r2SCAN gives Co$_{3}$Ge$_{3}$Sn$_{4}$ in Im-3m a volume of the conventional unit cell (Z = 4) of 699.2 Å³ and a volume per atom of 17.48 Å³. r2SCAN gives LiMnH3 in Pmmn a unit cell volume (Z = 2) of 71.00 Å³. SOGGA predicts that F$_{6}$NaNiTl$_{2}$ in I4/mmm has a cell volume of 288.8 Å³ and a number of atoms in the cell of 20. PBE predicts that Ga$_{5}$TiV in Pmc2$_{1}$ has a volume of the conventional unit cell of 226.2 Å³ and a number of formula units Z of 2. r2SCAN gives AcAl$_{2}$Cu$_{2}$ in I4/mmm a volume of the unit cell (Z = 2) of 197.7 Å³. MACE-MPA-0 (machine-learned potential) predicts that La2NiGa in P4/mmm has a unit cell volume of 98.71 Å³ and a number of formula units Z of 1. PBEsol gives zinc difluoride in Fm-3m a volume of the unit cell (12 atoms) of 125.4 Å³ and a volume per atom of 10.45 Å³. vdW-DF gives fergusonite yttrium tantalate in C2/c a conventional cell volume (Z = 4) of 311.5 Å³. MACE-MPA-0 (machine-learned potential) predicts that hafnia in Pca2$_{1}$ has a unit cell volume (Z = 4) of 134.9 Å³. r2SCAN predicts that In3Al4As7 in R3m has a cell volume (hexagonal axes) of 1057 Å³ and a number of formula units Z of 3. PET-OMat-S (machine-learned potential) gives Mo$_{5}$V$_{4}$ in I4/mmm a cell volume of 264.0 Å³ and a number of formula units Z of 2. r2SCAN gives Na3(SeO3)F in R3m a unit cell volume (hexagonal axes) of 356.9 Å³ and a number of atoms in the cell of 24.